DFT results

According to r²SCAN+rVV10, ZnSeO₄·H₂O (C2/c) has a formation energy from the elements of -1.10 eV/atom. When it is measured, the formation enthalpy is -993 kJ/mol for ZnSeO4(H2O).